formula & space group & case & functional & remark & result \\
\hline
Zn$_{2}$Ag$_{2}$Y & I4/mmm & - & r²SCAN & - & quadrupole coupling size (Zn) 4.74 MHz; highest NQR line (Zn) 1.42 MHz \\
CaSnO3/KNbO3 on KTaO3(001) & - & - & a dielectric-dependent hybrid + spin-orbit coupling & - & hole barrier from the first layer into the second -0.818 eV; theoretical first layer's gap 4.827 eV; theoretical second layer's gap 2.902 eV \\
LaIr2Si & I41/amd & - & r²SCAN & - & theoretical band gap 0.00 eV \\
UCs$_{3}$F$_{8}$ & P6$_{3}$mc & - & HSE06 & - & theoretical band gap 3.81 eV \\
HgBaKSb (110) surface & F-43m & 8.7 Å film & N12-SX & - & surface ionization energy 3.05 eV \\
Al$_{2}$GaScN$_{4}$ & P-42m & -1.5% uniaxial strain along [001] & HSE06 & - & theoretical smallest direct gap 4.693 eV \\
ZnSr$_{3}$Sb$_{2}$O$_{9}$ & P-3m1 & - & r²SCAN & - & bulk modulus 151 GPa \\
AgPdC$_{2}$O$_{6}$ & P-1 & - & r2SCAN shifted to the HSE06 gap & - & refractive index at long wavelengths 2.42; electronic permittivity 5.87; refractive index at 589 nm 3.63; birefringence at long wavelengths 0.417; birefringence at 589 nm 0.776; onset of direct absorption at 1 per μm 1.91 eV \\
C6H2PO2F5 & P21 & H vacancy, site 2a at 0.47 0.0 0.89, in the growth that favours it most & r2SCAN+rVV10 with HSE06 band edges & - & formation energy with Fermi level at valence band top (charge +1) -0.75 eV; formation energy with Fermi level at valence band top (charge 0) 0.98 eV; formation energy with Fermi level at valence band top (charge -1) 3.70 eV \\
tantalum tetratelluride (100)/platinum dioxide (100) stack & - & - & r2SCAN+rVV10 & - & shortest distance across 2.06 Å; interface dipole -1.93 eV \\
Al$_{4}$GaSb$_{5}$ & I-4 & - & r2SCAN+rVV10 & - & magnetic moment 0.00 μB/atom \\
NbSr$_{2}$O$_{4}$ (100) surface & I4/mmm & 10.0 Å film & PBEsol & - & theoretical band gap 0.00 eV \\
RbBaSiO$_{4}$H & P2$_{1}$ & - & r²SCAN & - & formation energy -2.55 eV/atom \\
I4/m Ta4N5(100) on Im-3m W(110), fit 4 & - & - & r2SCAN+rVV10 & - & work of separation 3.52 J/m²; shortest distance across 2.02 Å; contact potential -1.58 eV \\
Rb2Ca(SeO3)2 & R-3m & - & r²SCAN & - & electron effective mass 2.30 m_e \\
Cu2U3Se7 & P63 & - & r²SCAN & - & formation energy -1.25 eV/atom \\
Co2Br3Cl & Pmm2 & - & r2SCAN+U+rVV10 & - & electron effective mass 8.30 m_e \\
VZrB$_{3}$ & Cmcm & - & r²SCAN & - & colour CIELAB (L*) 76; colour CIELAB (a*) 2; colour CIELAB (b*) 0.00; colour CIELAB (C*) 2 \\
K2Ca2PAs & P4mm & - & DD-r2SCANH & - & theoretical band gap 2.91 eV \\
Sn$_{2}$IF$_{3}$ & Cmcm & conduction electrons & HSE06 + spin-orbit coupling & - & Seebeck coefficient at 900 K (doping 1e+18 per cm³) -719 μV/K; Seebeck coefficient at 900 K (doping 1e+19 per cm³) -521 μV/K; Seebeck coefficient at 900 K (doping 1e+20 per cm³) -326 μV/K; Seebeck coefficient at 900 K (doping 1e+21 per cm³) -147 μV/K \\
cubic niobium nitride (100)/KAs(001) stack & - & - & r2SCAN+rVV10 & this method failed a lab check: work of separation & work of separation 0.492 J/m² \\
Pt$_{4}$SeS$_{3}$ & P-4m2 & at 300 K & r²SCAN & - & cubic forces at classical thermal displacements percent of harmonic 14; four phonon percent of heat carrying phonons scattering 7; tunnelling percent of conductivity 0.00 \\
zinc diselenite (110) surface & Pbcn & outermost layer O, subsurface Zn, from the bulk band edges & HSE06 & - & surface ionization energy 7.46 eV \\
Ga$_{3}$P$_{2}$As & Pmm2 & - & r²SCAN & - & lowest optical phonon at the zone centre (negative if imaginary) 67.21 cm⁻¹; mean lattice thermal conductivity at 300 K 41.03 W/(m K); mean lattice thermal conductivity at 300 K with a single isotope of each element 42.20 W/(m K) \\
Y4Ni4In & C2/m & - & r²SCAN & - & states at the Fermi level per eV per atom of its element (Y 4d) 0.75; states at the Fermi level per eV per atom of its element (Ni 3d) 0.50; states at the Fermi level per eV per atom of its element (In 5s) 0.028; states at the Fermi level per eV per atom of its element (In 5p) 0.72 \\
OsCs$_{2}$O$_{5}$ & Fmm2 & - & r2SCAN+rVV10 & - & mean Bader charge (Cs) 0.91 e; mean Bader charge (Os) 2.84 e; mean Bader charge (O) -0.93 e \\
Ga$_{3}$Sc$_{9}$O$_{2}$ & P-3m1 & - & r²SCAN & - & bulk modulus 94 GPa \\
Ni$_{3}$Si$_{4}$ & C2/m & - & r2SCAN+rVV10 & - & formation energy -0.38 eV/atom \\
Al$_{16}$Fe$_{7}$Zr$_{6}$ & Fm-3m & - & r²SCAN & metallic, and in good metals electrons carry most of the heat & bulk over shear modulus 1.50; longitudinal sound speed 6.75 km/s; transverse sound speed 4.01 km/s; mean sound speed 4.44 km/s; Debye temperature 531 K; minimum lattice thermal conductivity 1.3 W/(m K) \\
half-Heusler IrZrSb & - & at 600 K & r²SCAN & - & median free path (heat carriers) 24 nm; median speed (heat carriers) 2.4 km/s; median lifetime (heat carriers) 9.8 ps \\
Ag$_{2}$CaO$_{4}$ & I4$_{1}$/a & Ag vacancy & r2SCAN with HSE06 band edges & - & zero phonon line (electron capture at charge +2) 1.30 eV; relaxation energy (electron capture at charge +2) 0.64 eV; mean phonon energy (electron capture at charge +2) 22 meV; lower bound on the Huang Rhys factor (electron capture at charge +2) 29.7; classical barrier to nonradiative capture (electron capture at charge +2) 0.17 eV; emission peak if radiative (electron capture at charge +2) 0.66 eV \\
AuPt$_{2}$Mg$_{8}$ & Immm & - & r²SCAN & - & permittivity at 633 nm (ε1) -11; permittivity at 633 nm (ε2) 9.3 \\